Calculated properties

According to r²SCAN, Ca2HfZrN4 in P2/m has a cell volume V of 105.0 Å³ and a number of formula units Z of 1. At the GGA-PBEsol level, Fe4Rh5Zn in P4/mmm shows a unit cell volume (10 atoms) of 130.4 Å³ and a volume per atom of 13.04 Å³. At the HSEsol level, Mg5Zr4 in I4/mmm shows a unit cell volume (Z = 2) of 401.3 Å³. At the r²SCAN level, Sc2Cu2Ag in I4/mmm shows a volume of the unit cell (10 atoms) of 169.0 Å³. At the GGA-PBEsol level, Zn2Hg2SSe3 in P3m1 shows a unit cell volume of 197.5 Å³ and a number of atoms in the cell of 8. At the r²SCAN level, Pb2ZrTiO6 in P4/mmm shows a cell volume (10 atoms) of 133.4 Å³. At the r2SCAN+D3(BJ) level, scheelite YNbO4 shows a cell volume V of 293.6 Å³, a number of formula units Z of 4 and a volume per atom of 12.23 Å³. According to GGA-PBEsol, Nd2CuAgPb2 in P3m1 has a unit-cell volume of 145.9 Å³, a number of atoms in the cell of 6 and a volume per atom of 24.32 Å³. At the r²SCAN level, InGa5P5Sb in P3m1 shows a unit cell volume (Z = 1) of 269.9 Å³ and a volume per atom of 22.49 Å³. According to GGA-PBE, NbW2CrP2 in P4mm has a cell volume (6 atoms) of 87.69 Å³ and a volume per atom of 14.61 Å³. According to r2SCAN+rVV10, K2AgI in R-3m has a volume of the conventional unit cell (hexagonal axes) of 499.3 Å³ and a number of atoms in the cell of 12. At the r²SCAN level, CuAsO2 in C2 shows a unit cell volume of 235.1 Å³ and a number of formula units Z of 4. At the r²SCAN level, Sr5Ca4C9S3 in P21 shows a cell volume V of 811.9 Å³, a number of atoms in the cell of 42 and a volume per atom of 19.33 Å³. According to r²SCAN, Sc4SbSeBr4 in P-3m1 has a volume of the unit cell (Z = 1) of 264.2 Å³. According to r2SCAN+rVV10, Ba2Ir9Al9 in P4/nmm has a cell volume V of 671.2 Å³, a number of formula units Z of 2 and a volume per atom of 16.78 Å³. At the r²SCAN level, Na2FeO3 in Cmcm shows a conventional cell volume (Z = 4) of 368.9 Å³. At the r²SCAN level, Mn2O3(OH) in Pmc21 shows a unit cell volume of 128.5 Å³ and a number of formula units Z of 2. According to HSE06, AlNb2Mo3 in P2/m has a volume of the conventional unit cell (Z = 1) of 96.24 Å³. According to PET-OMAD-S (machine-learned potential), Mg3HgO4 in Pmmm has a unit-cell volume of 86.48 Å³ and a number of formula units Z of 1. According to r²SCAN, SrPdSb in P-6m2 has a conventional cell volume of 81.28 Å³ and a number of formula units Z of 1. At the PBE+U level, Ba3TiV2O9 in P-3m1 shows a unit cell volume of 402.0 Å³ and a number of formula units Z of 2. According to r²SCAN, NdNiSn2 in Cmmm has a volume of the conventional unit cell of 365.6 Å³ and a number of atoms in the cell of 16. At the GGA-PBE level, Ba2SbTaO6 in P4/mmm shows a cell volume (10 atoms) of 155.5 Å³. At the LDA level, Li2BaCaP2 in P-3m1 shows a cell volume of 123.4 Å³ and a number of formula units Z of 1.